## AgPtRhO$_4$ (space group Imma, no. 74), absolute temperature 300 K
r²SCAN results
lattice thermal conductivity κ$_L$: 6.5 W/(m·K)
κ$_{lat}$ without phonon-isotope scattering: 6.5 W/(m·K)
phonon thermal conductivity κ$_{ph}$ in grains of size 100 nm: 4.8 W/(m·K)
phononic thermal diffusivity: 2.6 mm²/s
C$_V$: 2.49 MJ/(m³ K)
anharmonic linewidth/frequency (heat-capacity-weighted, %): 1.1

## YbAuGaAl2 (space group I4mm)
r²SCAN results
electric field gradient V$_{zz}$ at Ga: -1.50 ×10²¹ V/m²
asymmetry parameter of the electric field gradient at Ga: 0.00
magnitude of the Ga quadrupole coupling constant: 6.22 MHz
highest Ga NQR frequency: 3.11 MHz
electric field gradient V$_{zz}$ at Al: -1.00 ×10²¹ V/m²
asymmetry parameter of the electric field gradient at Al: 0.65

## ordered Hg$_{0.5}$Zn$_{0.5}$SnSb$_2$ (space group I$\bar{4}$, no. 82)
HSE results
calculated E$_g$: 0.00 eV

## Nd$_2$Fe$_{15}$Co$_2$ (space group R$\bar{3}$m, no. 166)
r2SCAN+DMFT at 600 K with a fixed double counting, paramagnetic results
remark: 4f levels left out; 4f moments left out
DMFT gap in the paramagnetic phase: 0.0 eV
largest equal-time local moment along one axis in DMFT: 2.29 μ_B
largest long-lived local moment along one axis in paramagnetic DMFT: 1.58 μ_B

## HfTiVSe$_6$ (space group Cm, no. 8), 2D sheet, 1L
r²SCAN results
work function Φ: 5.82 eV

## β-MgH$_2$ (space group Pa$\bar{3}$, no. 205)
r²SCAN results
mass density: 1.59 g/cm³
signed distance to the hull of all other phases (positive above): 37 meV/atom
energy of cohesion: 2.36 eV atom⁻¹
experiment: MgH2 (P42/mnm): density 1.44 g/cm³, cohesive energy 658.3 kJ/mol (298 K)

## KRuRhAs$_2$ (space group I$\bar{4}$m2, no. 119)
r²SCAN results
unscreened Drude ħω_p: 2.84 eV
minimum unscreened plasma energy over polarizations: 1.21 eV
ħω of the lowest plasmon: 0.78 eV
extent of the optically clear region above the plasmon energy: 0.00 eV
solar-weighted absorptance of an optically thick sample: 60 %
daylight transmittance of a 10 nm film: 28 %

## Ge$_{23}$Sb$_{23}$Se$_{54}$ glass
r2SCAN+rVV10 results
remark: a learned potential made the glass
average Born effective charge of Ge: 2.21 e
average Born effective charge of Sb: 2.24 e
average Born effective charge of Se: -1.89 e